Calculated properties

| Crystal | Space group | Method | Result |
|---|---|---|---|
| ScH | #216 | r²SCAN+rVV10 | ΔHf -0.49 eV per atom |
| Nb4C2N | #139 | DFT-r2SCAN | volume per atom 12.4 Å3/atom |